DFT results

| Compound | Space group | Functional | Conductivity effective mass of holes from the HSE06 band structure [mₑ] |
|---|---|---|---|
| magnesium sulfide (MgS) | F4̄3m | a thermal average over PBEsol's bands (fitted to HSE06's, with spin-orbit coupling) | 1.775 |